Calculated properties

Ca2AgIn (Pmma) by r²SCAN (remark: metallic, and in good metals electrons carry most of the heat) => bulk over shear modulus 3.38, longitudinal sound speed 3.40 km/s, transverse sound speed 1.57 km/s, mean sound speed 1.76 km/s, Debye temperature 176 K, minimum lattice thermal conductivity 0.41 W/(m K)
IrCu2Zn2 (C2/c) by r²SCAN => nearest neighbours (Cu–Zn) 2.58 Å, nearest neighbours (Ir–Zn) 2.59 Å